Computed values

Task: estimate the DFT (r2SCAN) result for LaAu$_{4}$Ge$_{2}$ in P4$_{2}$/mnm, no. 136.
Answer: N(E$_{F}$) including spin-orbit coupling 0.39 per eV per atom